Simulation summary

C$_7$H$_3$NO$_4$Zn in Pna2$_1$ by r2SCAN+rVV10 -> bulk elastic modulus 29 GPa
MnV5Cl12 in C2/m by Boltzmann equation in r2SCAN+U+rVV10 (remark: without scattering by spins) -> lowest directional κ$_L$ at room temperature (r2SCAN+U, phonon BTE) 1.04 W/(m K), ratio of κ$_{ph}$ along the most conductive direction to that along the least conductive (300 K, Boltzmann equation, r²SCAN+U) 11.68, average κ$_L$ at room temperature (r2SCAN+U+vdW) 7.8 W/(m K)
Ba$_2$Cu$_3$CmO$_6$ in P4/mmm by r2SCAN+U -> maximum integrated spin magnetization within an atomic sphere 6.49 μB
K$_3$B$_{12}$H$_{12}$I in R$\bar{3}$m, negative charge carriers (e⁻) by r2SCAN + spin-orbit coupling -> thermoelectric power (TEP) at room temperature with doping of 1e+18 per cubic centimetre -386 uV/K, thermoelectric power (TEP) at room temperature with doping of 1e+19 per cubic centimetre -197 uV/K, thermoelectric power (TEP) at room temperature with doping of 1e+20 per cubic centimetre -61 uV/K
ordered Mg$_{1.5}$Zn$_{4.5}$Al in Immm by DFT (r2SCAN) -> absorption cross section per unit volume of a small sphere in water from 400 to 700 nm 6.6 μm²/μm³, absorption cross section per unit volume of a small sphere in water from 700 to 1350 nm 2.7 μm²/μm³
CdPbO$_3$ in Pnma by r2SCAN + spin-orbit coupling (remark: The undoped crystal's own electrons and holes change the coefficient by 10 μV/K or more up to 10¹⁹ per cm³ at 300 K, up to 10²⁰ at 600 K and up to 10²¹ at 900 K, and the second set's often at heavier doping and lower temperature too. Those values, of which some even have their sign reversed, hang on the gap, and on giving electrons and holes the same relaxation time. r2SCAN usually makes a gap too narrow) -> σ$_a$/τ (undoped, 300 K) 0.12 ×10¹⁸ per Ω m s, σ$_a$/τ (undoped, 600 K) 1.6 ×10¹⁸ per Ω m s, σ$_a$/τ (undoped, 900 K) 4.2 ×10¹⁸ per Ω m s, relaxation-time-normalized electrical conductivity of the undoped crystal parallel to the b axis at 600 K 2.2 ×10¹⁸ per Ω m s, relaxation-time-normalized electrical conductivity of the undoped crystal parallel to the b axis at 900 K 5.5 ×10¹⁸ per Ω m s
Sn4BiSb5 in I4/mmm by r2SCAN+rVV10 -> ρλ along the worst axis 11.8 ×10⁻¹⁶ Ω m²
CrVO4-type VPO$_4$ by r2SCAN+U -> heat of formation -2.6 eV/atom